1. CeRb2Br4Cl2 in C2/m: r2SCAN+rVV10 cell volume V (Z = 2) 598.9 Å³
2. GaAcO3 in Pm-3m: r2SCAN meta-GGA volume of the conventional unit cell 61.35 Å³, number of atoms in the cell 5, volume per atom 12.27 Å³
3. La4Ni2Zn3 in C2/m: r2SCAN meta-GGA volume of the conventional unit cell 415.3 Å³, number of atoms in the cell 18, volume per atom 23.07 Å³
4. C8H8OS2 in P-1: rVV10 volume of the conventional unit cell 388.1 Å³, number of formula units Z 2
5. TiCu2Ag in F-43m: SevenNet-0 (machine-learned potential) cell volume V (16 atoms) 234.5 Å³
6. CuRhWNb in Pmm2: DFT (PBEsol) cell volume (Z = 1) 57.71 Å³, volume per atom 14.43 Å³
7. Ru2CoPtAl4 in P4/mmm: PET-OMat-S (machine-learned potential) conventional cell volume (Z = 1) 106.8 Å³
8. BaSi2O5 (barium disilicate) in Pnma: HSE06+D3 volume of the unit cell (Z = 4) 469.1 Å³
9. BiAgSr in P63mc: vdW-DF-cx+U unit cell volume (Z = 2) 170.4 Å³
10. CuPt5 in Cmmm: r2SCAN meta-GGA unit cell volume (12 atoms) 177.0 Å³
11. NiNbSi in F-43m: DFT (PBE) unit cell volume (12 atoms) 182.2 Å³, volume per atom 15.18 Å³
12. rock-salt BaS in Fm-3m: DFT-LDA cell volume V (8 atoms) 246.8 Å³
13. Ba2CPNBr2 in Cm: PET-OMat-S (machine-learned potential) volume of the unit cell 442.1 Å³, number of formula units Z 2
14. Ta4TiHf3Si4 in Amm2: BEEF-vdW cell volume 423.0 Å³, number of formula units Z 2
15. Zn3MgSe2STe in Cm: HSE06 hybrid DFT cell volume V 392.4 Å³, number of formula units Z 2, volume per atom 24.52 Å³
16. LaAgF4 in P4/mmm: WC conventional cell volume 94.56 Å³, number of atoms in the cell 6